Task: estimate the r2SCAN meta-GGA result for BaBC<sub>7</sub> (Amm2).
Answer: net moment 0.00 μB/atom

Task: estimate the r²SCAN+rVV10 with HSE06 band edges result for P63/mmc PtSn(10-10) on Pnma CaZrO3(010), fit 2 (remark: this method failed a lab check: a barrier's change between two metals on one substrate).
Answer: electron barrier 1.82 eV and hole barrier 3.81 eV

Task: estimate the r2SCAN meta-GGA result for RuMn<sub>2</sub> (P6<sub>3</sub>/mmc).
Answer: field gradient Vzz (Ru) 1.92 ×10²¹ V/m², field gradient's asymmetry (Ru) 0.27, quadrupole coupling size (Ru) 21.4 MHz and highest NQR line (Ru) 6.32 MHz

Task: estimate the r2SCAN meta-GGA result for In<sub>2</sub>AuSr<sub>2</sub> (C2/m).
Answer: energy of formation -0.63 eV/atom

Q: What does r2SCAN meta-GGA give for RhHfSi (Pnma)?
A: The states at the Fermi level per eV per atom of its element (Hf 5d) is 0.91, the states at the Fermi level per eV per atom of its element (Rh 4d) is 0.60 and the states at the Fermi level per eV per atom of its element (Si 3p) is 0.29.

Task: estimate the r2SCAN meta-GGA result for Ir<sub>3</sub>Ge<sub>2</sub> (P-3m1).
Answer: density 15.60 g/cm³, mean distance to the nearest neighbour 2.471 Å, lattice constant a 4.084 Å, lattice constant c 5.319 Å and mean distance from Ge to its 8 nearest neighbours 2.557 Å

Task: estimate the r²SCAN+rVV10 result for GaH<sub>6</sub>B (C2/c).
Answer: volume 9.8 Å³/atom

Q: What does DFT (PBEsol) give for ordered WGe<sub>0.5</sub>Si<sub>0.5</sub> (Fm-3m)?
A: The density of states within about 0.2 eV of the Fermi level is 1.078 states/eV per atom and the mean Fermi velocity is 4.248 10⁵ m/s.

Q: What does r2SCAN meta-GGA give for ZrSe<sub>3</sub>O<sub>9</sub> (Cc)?
A: The electron density of states mass is 2.9 m_e, the effective density of conduction states at 300 K is 1.2e+20 per cm³, the distance to the next conduction band is 0.20 eV, the hole mass is 6.2 m_e, the hole density of states mass is 8.5 m_e and the effective density of valence states at 300 K is 6.3e+20 per cm³.

Q: What does r2SCAN meta-GGA give for ordered Mg<sub>0.5</sub>Hg<sub>0.5</sub>SiAs<sub>2</sub> (I-4)?
A: The volume is 23.7 Å³/atom.

Q: What does r²SCAN+rVV10 give for Ba2Au2AsP (P-6m2)?
A: The reflectance (450 nm) is 38 %, the reflectance (550 nm) is 46 %, the reflectance (633 nm) is 41 % and the reflectance (650 nm) is 40 %.

Q: What does r2SCAN meta-GGA give for MnCrZr (Imma)?
A: The plasma frequency is 3.38 eV, the rms Fermi velocity is 2.90 ×10⁵ m/s, the resistivity times mean free path is 13.1 ×10⁻¹⁶ Ω m², the lowest plasma frequency is 2.98 eV, the highest plasma frequency is 3.75 eV and the resistivity times mean free path along best axis is 10.8 ×10⁻¹⁶ Ω m².

Task: estimate the r²SCAN+rVV10 result for IrNb<sub>2</sub>S<sub>6</sub> (C2/m).
Answer: volume 19.6 Å³/atom

Task: estimate the r²SCAN with HSE06 band edges result for a N<sub>O</sub> center in Na<sub>2</sub>Te<sub>2</sub>O<sub>5</sub> (C2/c) (crystallographic site 8f, atomic coordinates (0.15, 0.5, 0.25)) (remark: further charges may be stable).
Answer: zero phonon line (electron capture at charge 0) 3.14 eV, relaxation energy (electron capture at charge 0) 1.08 eV, mean phonon energy (electron capture at charge 0) 48 meV, lower bound on the Huang Rhys factor (electron capture at charge 0) 22.5 and emission peak if radiative (electron capture at charge 0) 2.07 eV

Q: What does r2SCAN meta-GGA give for ZrAl2Ge2 (Cmcm)?
A: The field gradient Vzz (Zr) is -0.21 ×10²¹ V/m², the field gradient's asymmetry (Zr) is 0.05, the quadrupole coupling size (Zr) is 0.907 MHz and the highest NQR line (Zr) is 0.272 MHz.

Q: What does HSE06 hybrid DFT give for IrBiLi<sub>2</sub>O<sub>6</sub> (R3)?
A: The computed least direct gap is 0.40 eV.

Q: What does r²SCAN with spin-orbit coupling, by independent particles and with the shift to HSE06's gap, at 589 nm give for B2 CsI (geometry from r2SCAN plus rVV10 nonlocal correlation)?
A: The refractive index is 1.88 and the birefringence is 0.000.
Measurements on it find a refractive index of 1.8 (298 K, Tl-activated).

Task: estimate the r2SCAN meta-GGA result for SnEu<sub>2</sub>Sr<sub>2</sub>F<sub>10</sub> (I4/mmm).
Answer: electrons per atom (filled shells, Sn 5p) 0.7, band centre from the Fermi level (filled shells, Sn 5p) -8.27 eV, electrons per atom (filled shells, F 2p) 5.6 and band centre from the Fermi level (filled shells, F 2p) -7.64 eV

Q: What does r²SCAN+U give for MnCsPO<sub>3</sub>F<sub>3</sub> (P2<sub>1</sub>)?
A: The bulk over shear modulus is 1.74, the longitudinal sound speed is 3.96 km/s, the transverse sound speed is 2.26 km/s, the mean sound speed is 2.51 km/s, the Debye temperature is 298 K and the minimum lattice thermal conductivity is 0.75 W/(m K).

Task: estimate the HSE06 with spin–orbit coupling result for GaSb/In0.0625Al0.9375Sb on GaSb(001).
Answer: electron barrier from the first layer into the second 0.424 eV, hole barrier from the first layer into the second 0.389 eV, computed first layer's gap 0.589 eV and computed second layer's gap 1.402 eV

Q: What does r2SCAN meta-GGA give for Pt<sub>2</sub>MoTa (Pmm2)?
A: The bulk modulus is 280 GPa.

Task: estimate the r²SCAN with spin–orbit coupling result for RhCoTiSc (P4mm).
Answer: orbital moments (spins along a, Co) 0.041 μB

Q: What does r2SCAN meta-GGA give for Ti<sub>3</sub>N (R-3c)?
A: The resistivity times mean free path along worst axis is 19.5 ×10⁻¹⁶ Ω m².

Q: What does a dielectric-dependent hybrid with spin–orbit coupling give for the PbHf<sub>0.5</sub>Ti<sub>0.5</sub>O<sub>3</sub>–LaAl<sub>0.5</sub>Lu<sub>0.5</sub>O<sub>3</sub> heterointerface, (001) orientation, at the in-plane lattice constant of PbHf<sub>0.5</sub>Ti<sub>0.5</sub>O<sub>3</sub> (remark: this method failed a lab check: barrier for electrons)?
A: The electron barrier from the first layer into the second is 2.404 eV.